Compound  Space group  Theory  Remark  Net moment per formula unit [μB]
W15Mo16Cr intermetallic  F-43m, No. 216  r2SCAN  -  0.00
TiCoP  Pnma  PBE  -  0.00
VF3  R-3c  r2SCAN+rVV10  -  2.0
KTl2VF6  P21/c  r2SCAN+U  -  2.0
Cu2MnSiS4  I-42m, No. 121  PBEsol  other calculations of this phase find no net moment  5.00
K2MnAsF  P4/nmm, No. 129  r2SCAN  -  0.00
sodium copper vanadium fluoride Na2CuV2F14  C2, No. 5  HSE06+D3  -  0.00
CaCr3Co4O12  Im-3  PBE+U  another spin order may be lower  16.0
Ba2TeSe3  Immm  r2SCAN+rVV10  -  0.00
CsFeGe3O8  C2, No. 5  PBE+U  -  0.00
tantalum nickel sulfide TaNiS5  Cmcm, No. 63  r2SCAN+rVV10  -  0.00
VOF3  P2_1/c, No. 14  r2SCAN  -  0.00
Y6Rh3Si5  Cm  r2SCAN  -  0.00
indium aluminum antimonide InAlSb2  P-4m2, No. 115  r2SCAN+rVV10  -  0.00
MnFe3Co3 intermetallic  Fmm2, No. 42  HSE06  another spin order may be lower  18.15
YCr2Ge2  I4/mmm  PBEsol  -  0.00
Mn3FeNi2 intermetallic  P4/mmm, No. 123  PBEsol  another spin order may be lower  11.72
lead lanthanum nickel oxide PbLa2NiO6  P2_1/c, No. 14  r2SCAN  -  0.00
cadmium manganese telluride CdMnTe2  C2/m, No. 12  PBE  -  0.00
Mg2CdZnS4  Pmn21  r2SCAN+rVV10  -  0.00
TiCu3 intermetallic  Pm-3m, No. 221  PBEsol  -  0.90
sodium copper oxide NaCuO2  C2/m, No. 12  PBEsol  -  0.00
MnFe2Co2 intermetallic  Imm2, No. 44  LDA  doubtful; another spin order may be lower  1.76
lithium vanadium tungsten oxide LiVWO6  R3, No. 146  r2SCAN+rVV10  -  0.00